{"compound": "Ta3TeIBr6", "space_group": "P3m1", "method": "HSE06", "computed band gap [eV]": 1.5}